PBEsol predicts that WSi2 (space group C2/m) has a magnetic moment per formula unit of 0.00 μB. HISS predicts that PuI₃ (space group Cmcm) has a magnetic moment per formula unit of 5.0 μB. r2SCAN predicts that AgTcO2F4 (space group P-421m) has a magnetic moment per formula unit of 0.00 μB. r2SCAN gives MnFe₂Si (space group Fm-3m) (remark: other calculations of this phase find no net moment) a magnetic moment per formula unit of 6.32 μB. HISS predicts that Gadox (Gd₂O₂S) (remark: other calculations of this phase find no net moment) has a magnetic moment per formula unit of 14.0 μB. r2SCAN predicts that Pd₅Pt₅In₂ (space group C2/m) has a magnetic moment per formula unit of 0.00 μB. PBE gives Y7FeGe (space group Immm) a magnetic moment per formula unit of 0.81 μB. PBEsol gives Co₄B₃ (space group C2/c) (remark: other calculations of this phase find no net moment) a magnetic moment per formula unit of 0.89 μB. PBEsol predicts that FeCo2Pd2 (space group I4/mmm) has a magnetic moment per formula unit of 6.96 μB. r2SCAN predicts that Sr₅Zn₂In (space group I4/mcm) has a magnetic moment per formula unit of 0.27 μB. r2SCAN+rVV10 gives FeBiO₄ (space group Cmmm) (remark: other calculations of this phase find no net moment) a magnetic moment per formula unit of 4.95 μB. r2SCAN gives NaMn₂FeO₆ (space group Pmmn) a magnetic moment per formula unit of 0.00 μB. r2SCAN gives Hf₂Ir₂Co₂InPb (space group P-4m2) (remark: another spin order may be lower) a magnetic moment per formula unit of 3.01 μB. r2SCAN gives ThIn (space group Cmcm) (remark: the magnetic order is undecided) a magnetic moment per formula unit of 0.33 μB. PBEsol gives LiMn₂GaO₄ (space group I-42m) (remark: not the ground state) a magnetic moment per formula unit of 10.0 μB. r2SCAN gives Rb2GeF6 (space group P-3m1) a magnetic moment per formula unit of 0.00 μB. r2SCAN gives NiGaIO₆ (space group P-31c) a magnetic moment per formula unit of 0.00 μB. r2SCAN gives Zn₂GeS₄ (space group I-42m) a magnetic moment per formula unit of 0.00 μB. PBEsol gives TaCo₅ (space group Cmmm) a magnetic moment per formula unit of 4.67 μB. r2SCAN+U gives Li₂AgFeCl₆ (space group R-3) a magnetic moment per formula unit of 0.00 μB. HSE06 gives Mn₃Al₂Sn (space group Cmmm) (remark: another spin order may be lower) a magnetic moment per formula unit of 9.80 μB. r2SCAN0 predicts that Ca₁₁La₃Sm₂O₁₄ (space group P4/mmm) (remark: 4f moments left out) has a magnetic moment per formula unit of 0.14 μB. vdW-DF gives Ge2Fe2O5 (space group P-3m1) (remark: another spin order may be lower) a magnetic moment per formula unit of 8.54 μB. r2SCAN+rVV10 gives NaSnS₂ (space group R-3m) a magnetic moment per formula unit of 0.00 μB.